Simulation summary

At the r2SCAN+rVV10 level, KCa4Hg2TlC16 (P-3m1) shows a cell volume V of 373.0 Å³ and a number of atoms in the cell of 24.
At the DFT-LDA level, InGa2BPN3 (Cm) shows a cell volume V of 197.2 Å³, a number of atoms in the cell of 16 and a volume per atom of 12.33 Å³.
At the r²SCAN level, Zr6FeBi2 (P-62m) shows a cell volume V (Z = 1) of 198.7 Å³.
At the GGA-PBEsol level, Fe2CoPt (P-6m2) shows a cell volume V of 49.22 Å³ and a number of formula units Z of 1.
According to r2SCAN+SOC, MoC (Cmcm) has a cell volume V (8 atoms) of 90.04 Å³.
At the r2SCANh level, LiMgP (P63mc) shows a cell volume V (Z = 2) of 108.0 Å³.
At the r2SCANh level, BaCu2O2 (I41/amd) shows a cell volume V (20 atoms) of 328.6 Å³ and a volume per atom of 16.43 Å³.
According to r²SCAN, YScCu5Be2Al3 (C2) has a cell volume V of 343.2 Å³, a number of formula units Z of 2 and a volume per atom of 14.30 Å³.
According to vdW-DF-cx, PbBrI (R3m) has a cell volume V (hexagonal axes) of 345.2 Å³, a number of atoms in the cell of 9 and a volume per atom of 38.36 Å³.
At the r²SCAN level, La6PdAu2C (P21/c) shows a cell volume V (20 atoms) of 582.4 Å³.
At the rev-vdW-DF2 level, KBe4AsSe3 (Amm2) shows a cell volume V (18 atoms) of 385.0 Å³ and a volume per atom of 21.39 Å³.
According to N12-SX, K2Rb2CdP2 (R3m) has a cell volume V (hexagonal axes) of 792.6 Å³ and a number of atoms in the cell of 21.
According to r²SCAN, α-BaAlF5 has a cell volume V (Z = 4) of 375.5 Å³.
According to MACE-MPA-0 (machine-learned potential), SrPb2Te2Se (C2/m) has a cell volume V of 827.7 Å³ and a number of atoms in the cell of 24.
At the r2SCAN+rVV10 level, Sr2ZnS3 (Pnma) shows a cell volume V (24 atoms) of 558.7 Å³ and a volume per atom of 23.28 Å³.
At the PET-MAD-S 1.6 (machine-learned potential) level, Nb2PdSi2 (P4/mbm) shows a cell volume V of 152.2 Å³, a number of formula units Z of 2 and a volume per atom of 15.22 Å³.
According to PET-OMAD-S (machine-learned potential), Ga4SnSb2Te (I-42m) has a cell volume V (Z = 2) of 462.8 Å³ and a volume per atom of 28.92 Å³.
At the GGA-PBEsol level, MgMnTe2 (R3m) (remark: not the ground state) shows a cell volume V (hexagonal axes) of 387.5 Å³, a number of formula units Z of 3 and a volume per atom of 32.29 Å³.
According to GGA-PBEsol, CsRb3Na2P2 (P3m1) has a cell volume V of 272.2 Å³ and a number of formula units Z of 1.
At the r²SCAN level, AgPtAuO2 (P2/m) shows a cell volume V (Z = 1) of 80.35 Å³.
At the r2SCAN+rVV10 level, Al2AmTe4 (P4/nbm) shows a cell volume V (14 atoms) of 443.7 Å³.
According to r²SCAN, Cu2AuAsS4 (I-42m) has a cell volume V (Z = 2) of 308.8 Å³ and a volume per atom of 19.30 Å³.
At the GGA-PBEsol level, ordered Hf0.25Zr0.75Mn2 (P3m1) shows a cell volume V of 164.5 Å³, a number of atoms in the cell of 12 and a volume per atom of 13.71 Å³.
At the GGA-PBEsol level, PbHfO3 (C2/m) shows a cell volume V (20 atoms) of 300.9 Å³.